Simulation summary

* AgSb2 (space group C2/c), (100) surface: RPBE *COOH adsorption energy ΔE from RPBE -0.01 eV, *HCOO adsorption energy ΔE from RPBE -0.37 eV, E_ads(COOH) − E_ads(HCOO) (RPBE) 0.364 eV